DFT results

Q: What does PBEsol give for Ga3AlPAs3 (Pmm2)?
A: The unit cell volume (8 atoms) is 176.6 Å³ and the volume per atom is 22.08 Å³.

Task: estimate the SCAN result for spinel MnCr2S4.
Answer: unit cell volume (Z = 8) 1021 Å³ and volume per atom 18.24 Å³

Q: What does r²SCAN give for Rb2Au3In (Pmma)?
A: The unit cell volume (12 atoms) is 347.6 Å³ and the volume per atom is 28.97 Å³.

Q: What does r2SCAN+rVV10 give for α-S?
A: The unit cell volume is 3210 Å³ and the number of atoms in the cell is 128.

Q: What does r²SCAN give for LiZn2InSe4 (Pc)?
A: The unit cell volume (Z = 2) is 390.1 Å³.

Task: estimate the PET-MAD-S 1.6 (machine-learned potential) result for Ge5Si7 (Cm).
Answer: unit cell volume (Z = 2) 508.3 Å³

Q: What does PBEsol give for rock-salt TiC?
A: The unit cell volume is 79.21 Å³ and the number of formula units Z is 4.

Task: estimate the SevenNet-0 (machine-learned potential) result for BeAgAuGeO4 (I-4).
Answer: unit cell volume 198.4 Å³, number of atoms in the cell 16 and volume per atom 12.40 Å³